| compound | space group | theory | result |
|---|---|---|---|
| Fe2Pt | Fm-3m, No. 225 | MACE-MPA-0 (machine-learned potential) | unit cell volume 199.0 Å³; number of atoms in the cell 12; volume per atom 16.58 Å³ |
| VWSi4 | P4/nmm, No. 129 | GGA-PBEsol | unit cell volume 155.4 Å³; number of formula units Z 2; volume per atom 12.95 Å³ |
| CsRbLi2Br2Cl2 | Amm2 | HSE | unit cell volume (16 atoms) 502.3 Å³; volume per atom 31.39 Å³ |
| SnHfS4 | Cmmm, No. 65 | GGA-PBEsol | unit cell volume (12 atoms) 269.9 Å³; volume per atom 22.49 Å³ |
| LaZr3 | P-6m2 | mBEEF | unit cell volume (Z = 1) 101.5 Å³ |
| In3Li | I4/mmm, No. 139 | HISS | unit cell volume (Z = 2) 184.4 Å³; volume per atom 23.06 Å³ |
| P4Se2S2 | Cmc21 | r2SCAN+rVV10 | unit cell volume 868.2 Å³; number of formula units Z 4 |
| V4MoPt5 | P4/mmm | r²SCAN | unit cell volume (10 atoms) 142.3 Å³ |
| Mg4PdCu | I422 | LDA | unit cell volume (12 atoms) 210.2 Å³ |
| Lu2Si2O7 | P4_12_12, No. 92 | r²SCAN | unit cell volume 513.5 Å³; number of formula units Z 4 |
| PbSbF7 | P-1, No. 2 | r2SCAN+rVV10 | unit cell volume 243.0 Å³; number of formula units Z 2 |
| InSc2N3 | P-3m1, No. 164 | PET-OMat-S (machine-learned potential) | unit cell volume (Z = 1) 72.14 Å³ |